Task: estimate the DFT-r2SCAN result for Al11Ba3 in Immm.
Answer: barium 5d density of states at the Fermi energy per eV per barium atom 0.56 and aluminum 3p density of states at the Fermi energy per eV per aluminum atom 0.30